| Crystal | Space group | Case | Theory | Remark | net magnetic moment μ [Bohr magnetons per atom] |
|---|---|---|---|---|---|
| Au1 Cu1 Gd2 Ge2 | Pmn21, No. 31 | - | DFT (r2SCAN) | - | 0.00 |
| As6 Co4 K3 W2 | I4/mmm, No. 139 | - | DFT (r2SCAN) | - | 0.00 |
| Ge1 Hf1 Te4 | Pmn21, No. 31 | - | r2SCAN+rVV10 | - | 0.00 |
| K9 Se1 | P-3m1, No. 164 | - | DFT (r2SCAN) | - | 0.00 |
| Mn(OH)3·H2O | P21, No. 4 | - | r2SCAN+U+rVV10 | - | 0.40 |
| C2 Ta1 Ti1 | P4/mmm, No. 123 | - | DFT (r2SCAN) | - | 0.00 |
| As1 Mn1 N1 U1 | P4/nmm, No. 129 | - | r2SCAN+rVV10 | the magnetic order is undecided | 0.00 |
| Br4 Cl1 Cr1 Tl3 | C2/c, No. 15 | - | r2SCAN+U+rVV10 | the magnetic order is undecided | 0.44 |
| As4 Cd6 K1 | R-3m, No. 166 | - | DFT (r2SCAN) | - | 0.00 |
| H3 Na1 O3 Zr2 | R3m, No. 160 | - | r2SCAN+rVV10 | - | 0.00 |
| K2ZrF6 | Fm-3m | - | hybrid DFT (HSE06) | - | 0.00 |
| MnFe3B4 | Pmc21 | - | DFT-PBE | - | 0.68 |
| Bi2 Li2 Mg1 | P-3m1, No. 164 | - | r2SCAN+rVV10 | - | 0.00 |
| A15 V3Ge | Pm-3n, No. 223 | on the lattice of V3Si | WC | - | 0.00 |
| Hg1 Rb6 Se4 | P63mc, No. 186 | - | r2SCAN+rVV10 | - | 0.00 |
| hafnium nitride | P63/mmc, No. 194 | - | DFT (r2SCAN) | - | 0.00 |
| beta-Sn2P2O7 | P-1 | - | DFT (r2SCAN) | - | 0.00 |
| Be1 F4 O4 P2 | I4122, No. 98 | - | r2SCAN+rVV10 | - | 0.00 |
| ikaite (CaCO3·6H2O) | - | - | r2SCAN+rVV10 | - | 0.00 |
| Ca4 Mn1 O5 | P2/m, No. 10 | - | r2SCAN+U | - | 0.00 |
| SiF4 | I-43m | - | r2SCAN+rVV10 | - | 0.00 |
| As2 Ga2 Si1 | Imm2, No. 44 | - | DFT (r2SCAN) | - | 0.00 |
| WFe4NiAl4 | P4/nmm | - | DFT-PBEsol | - | 0.00 |
| O4 Pb1 Rb3 Sc2 | P1, No. 1 | - | r2SCAN+rVV10 | - | 0.00 |
| thorium oxyfluoride | P63/mmc, No. 194 | - | hybrid DFT (HSE06) | - | 0.00 |
| Bi2 Cl1 O4 Sm1 | P4/mmm, No. 123 | - | r2SCAN+rVV10 | 4f moments left out | 0.00 |
| Bi1 F6 Na1 Sr1 | Imm2, No. 44 | - | DFT (r2SCAN) | - | 0.00 |
| lithium orthovanadate | I-42m, No. 121 | - | DFT-PBE | - | 0.00 |
| Cs5CuSe3 | R3m | - | DFT-PBE | - | 0.00 |
| LaPtCu | P-62m | - | DFT (r2SCAN) | - | 0.00 |
| Rb2Zn3SiP4 | C222 | - | r2SCAN+rVV10 | - | 0.00 |
| F11 H1 Hf3 | Ibam, No. 72 | - | DFT (r2SCAN) | - | 0.00 |